Simulation summary

formula; space group; case; method; E_form (EF at midgap) [eV]
MgZnSe2; Pmn21; interstitial Se, in the growth that favours it most; r2SCAN+rVV10 with HSE06 band edges; 1.89